Calculations on MgTl2SiSe4 (space group I-42m) with PET-MAD-S 1.6 (machine-learned potential) yield a volume of the conventional unit cell (Z = 2) of 432.4 Å³.
With r2SCAN meta-GGA, we obtain for ScInS2 (space group R-3m) a volume of the unit cell (hexagonal axes) of 271.9 Å³, a number of atoms in the cell of 12 and a volume per atom of 22.66 Å³.
With r2SCAN meta-GGA, we obtain for Zr4TaN4 (space group I4/m) a unit cell volume (18 atoms) of 233.2 Å³.
With MACE-MPA-0 (machine-learned potential), we obtain for HfTi7Ta4Fe4 (space group C2/m) a volume of the unit cell of 507.3 Å³ and a number of formula units Z of 2.
Calculations on InCr2BS6 (space group P4_2/nnm) with r2SCAN+rVV10 yield a unit-cell volume of 357.8 Å³, a number of formula units Z of 2 and a volume per atom of 17.89 Å³.
Calculations on PtGeTe (space group P2_13) with PET-MAD-S 1.6 (machine-learned potential) yield a volume of the conventional unit cell (12 atoms) of 249.9 Å³.
With r2SCAN meta-GGA, we obtain for RbB3N2H12 (space group P2_1/c) a conventional cell volume (Z = 4) of 679.7 Å³.
Calculations on Tl4Bi3Sb (space group I4/mmm) with r2SCAN meta-GGA yield a volume of the conventional unit cell (16 atoms) of 499.6 Å³ and a volume per atom of 31.23 Å³.
With WC, we obtain for ordered KNa0.5Li0.5ZnSe2 (space group C222) a unit cell volume of 472.5 Å³ and a number of atoms in the cell of 20.
With r2SCAN+U, we obtain for BaCr2O4 (space group Pmmn) a cell volume of 377.4 Å³ and a number of formula units Z of 4.
Calculations on CdGa2SnAs4 (space group I-42m) with r2SCAN meta-GGA yield a unit-cell volume of 407.6 Å³ and a number of formula units Z of 2.
With r2SCAN meta-GGA, we obtain for Sc4AsTeSeS (space group P2/m) a volume of the conventional unit cell of 167.3 Å³ and a number of atoms in the cell of 8.
With r2SCAN meta-GGA, we obtain for ordered Hg0.5Zn0.5S (space group Cm) a cell volume (16 atoms) of 360.9 Å³.
With GFN1-xTB (tight binding), we obtain for Al3BP4 (space group Amm2) a volume of the unit cell of 306.2 Å³, a number of formula units Z of 2 and a volume per atom of 19.14 Å³.
Calculations on Zn2GePbP4 (space group I-4) with r2SCAN meta-GGA yield a conventional cell volume of 348.8 Å³ and a number of atoms in the cell of 16.
With MACE-MPA-0 (machine-learned potential), we obtain for BiSbSe3 (space group Immm) a unit cell volume (20 atoms) of 553.4 Å³.
Calculations on Co2As2O7 (space group Cc) with r2SCAN+U yield a cell volume of 533.7 Å³ and a number of atoms in the cell of 44.
Calculations on KNaAl2Si2 (space group P4mm) with SevenNet-0 (machine-learned potential) yield a volume of the conventional unit cell of 144.2 Å³ and a number of formula units Z of 1.
Calculations on Y3CoTe (space group P2_1/m) with DFT (PBEsol) yield a unit-cell volume of 248.3 Å³, a number of formula units Z of 2 and a volume per atom of 24.83 Å³.
With GFN1-xTB (tight binding), we obtain for ZrSi3C2Ge2 (space group P-4m2) (remark: doubtful: it relaxed to a cell whose proportions differ from the given one's by over 8%) a unit cell volume (8 atoms) of 129.8 Å³.
Calculations on Co13Ni3 (space group Amm2) with r2SCAN meta-GGA yield a cell volume V (Z = 2) of 339.8 Å³.
Calculations on SrGeS3 (space group Pm-3m) with TM yield a cell volume V of 107.2 Å³ and a number of atoms in the cell of 5.
With r2SCAN meta-GGA, we obtain for Cd3MgZn2Se5Te (space group Cm) a unit cell volume (Z = 2) of 655.1 Å³ and a volume per atom of 27.30 Å³.
Calculations on In2SnS (space group I-42d) with HSE06 hybrid DFT yield a unit cell volume of 496.6 Å³ and a number of atoms in the cell of 16.